formula  space group  theory  magnetic moment per atom [Bohr magnetons per atom]
K7TaAs4  Pmn21  r²SCAN  0.00
KBe3MnF9  P-6c2  r²SCAN  0.36